Simulation summary

According to r2SCAN, AlHfSc (#107) has a cell volume of 122.8 Å³ and a number of atoms in the cell of 6.